First-principles data

[MACE-MPA-0 (machine-learned potential)] W3Fe5 (#123): lowest zone-center optical phonon frequency (negative if imaginary) = 65.15 1/cm
[r2SCAN meta-GGA] Sc4As3S (#65), biaxially strained by +2% in the (001) plane: cell length a = 7.812 Å, cell length b = 11.04 Å, c-axis length = 3.784 Å, mass density = 4.444 g/cm3, mean nearest-neighbor separation = 2.719 Å, shortest Sc nearest-neighbour distance = 2.716 Å
[r2SCAN with spin–orbit coupling] AgMg2AlTe4 (#121), p-type carriers: maximum power factor divided by relaxation time at 300 K with a Seebeck coefficient magnitude of at least 100 μV/K = 8.1 ×10¹⁰ W/(m K² s)
[HSE12s] Ta2Nb7 (#12), at p = 2 GPa: cell volume per atom = 18 Å^3/atom
[r2SCAN meta-GGA] BaCaLaBiO6 (P-1): G = 44.3 GPa, Young's modulus = 118 GPa, ν = 0.33, mass density = 6.43 g/cm3, modulus of hydrostatic compression = 114 GPa, AU = 0.62
[r2SCAN+DMFT at 600 K with a fixed double counting] NiPd2Cu5 (#139), double counting: fixed, bands: r2scan, kelvin: 600: magnetic-ion character at the poorer band edge in DMFT, set to 0 if gapless or if a wide band determines the gap = 0.00 %
[r2SCAN meta-GGA] ZrGeSi (#63): spectral reflectance R(λ) at 450 nm = 55 %, spectral reflectance R(λ) at 550 nm = 57 %, spectral reflectance R(λ) at 633 nm = 57 %, spectral reflectance R(λ) at 650 nm = 57 %
[SevenNet-0 (machine-learned potential)] LaCoSi (P4/nmm), on the lattice of YCoSi (remark: without LO-TO splitting): highest optical phonon frequency at Γ = 370 1/cm
[GGA-PBEsol] AgPb11Sn4Te16 (#139): ΔEf = -0.3 eV atom⁻¹
[r2SCAN meta-GGA] SrRh6P4 (#187): Rh 4d orbital occupancy per atom = 8.3, occupied Rh 4d band center relative to the Fermi level = -3.27 eV, P 3p orbital occupancy per atom = 3.5, occupied P 3p band center relative to the Fermi level = -5.26 eV
[r2SCAN with HSE06 band edges] MgAs2 (#98), Se-on-As substitution: ZPL for capture of a valence-band hole (initial charge state 0) = 1.23 eV, reorganization energy for hole capture by the q = 0 defect = 0.54 eV, mean energy of the phonons coupled to hole capture by a centre of charge 0 = 13 meV, lower-bound Huang-Rhys factor for capture of a hole by the defect with charge 0 = 41.4, classical hole capture barrier (q = 0) = 0.23 eV, luminescence band maximum for radiative capture of a hole by the defect with charge 0 = 0.70 eV
[r2SCAN meta-GGA] LiCe2O2S2 (#12): total magnetic moment per atom = 0.1 μB/atom
[r2SCAN meta-GGA] ordered In1.5Ga0.5S1.5Se1.5 (#146): lowest zone-center optical phonon frequency (negative if imaginary) = 52.21 1/cm
[r2SCAN+U] ZnVSiO5 (#2), at a temperature of 300 K: size of cubic forces relative to harmonic forces in per cent for classical thermal motion = 15, Γ_4ph as a percentage of Γ_total for heat-carrying phonons = 12, 100 × κC/(κP + κC) = 14
[r2SCAN meta-GGA] CaGaGe (#12): density of states at the Fermi energy = 0.23 per eV per atom
[r2SCAN meta-GGA] La6ZnGe2S14 (#143) (remark: signs depend on the cell's orientation): electro-optic coefficient r13 = -0.98 pm/V, electro-optic coefficient r51 = 0.33 pm/V, electro-optic coefficient r22 = -0.22 pm/V, electro-optic coefficient r33 = 0.20 pm/V, electro-optic coefficient r41 = 0.16 pm/V, electro-optic coefficient r11 = -0.03 pm/V
[HSE06 hybrid DFT] IrAsTe (#29), (010)-oriented surface, film thickness 12.3 Å: surface energy γ = 1.0 J m⁻²
[HSE06 hybrid DFT] K6CdO4 (#186): ion-clamped dielectric constant = 2.95, real part of the refractive index = 1.72, refractive index anisotropy (Δn) = 0.007, sub-gap reflectivity R = 0.070, optical polarizability = 20.2 Å³ per formula unit
[HSE06 hybrid DFT] CaCu4Al8 (#12), Pb-on-Al substitution (14-fold site), 1-in-16 replacement: electronic density of states near the Fermi level (within about 0.4 eV) = 0.213 states/eV per atom
[r2SCAN meta-GGA] HfZnPN (#166): in-plane (ab) electron effective mass = 0.60 m_e, me* along c = 1.1 m_e
[r2SCAN meta-GGA] LaRu2GeN (Cmcm): ΔEf = -0.7 eV atom⁻¹
[r2SCAN meta-GGA] TiTa2NbB4 (#25): unscreened free-electron (Drude) plasma energy = 4.01 eV, smallest principal Drude plasma energy ħω_p = 3.34 eV, lowest-energy plasmon = 22.75 eV, solar-weighted absorptance of an optically thick sample = 45 %, luminous transmittance of a 10 nm thick film = 26 %, energy width ΔE of the hyperbolic window = 0.00 eV
[r2SCAN meta-GGA] Ti2MoCu (P4/mmm): unscreened free-electron (Drude) plasma energy = 4.75 eV, smallest principal Drude plasma energy ħω_p = 4.61 eV, lowest-energy plasmon = 13.67 eV, solar-weighted absorptance of an optically thick sample = 40 %, luminous transmittance of a 10 nm thick film = 16 %, energy width ΔE of the hyperbolic window = 0.00 eV
[HSE06 hybrid DFT] Sr2Ge2Se5 (#14), As-on-Se substitution, Wyckoff 4e, x = 0.1, y = 0.09, z = 0.94: (1+/1−) defect level above the top of the valence band = 1.09 eV, (1+/1−) defect level below the bottom of the conduction band = 1.05 eV